Calculated properties

We ran WC on Hf2Nb16C15 (space group C2/m) (middle pair) (remark: doubtful: it includes the strain energy of another functional's geometry) and found that its pair binding energy (negative = bound) is 0.028 eV.
When Ag4In2B2PSe7 (space group P1) (long dopant–dopant distance) is calculated with r2SCAN-L (remark: doubtful: it includes the strain energy of another functional's geometry), the pair binding energy (negative = bound) is -0.036 eV.
When Pd4Al7Co (space group Fd-3m) (long dopant–dopant distance) is calculated with MACE-MPA-0 (machine-learned potential), the pair binding energy (negative = bound) is -0.009 eV.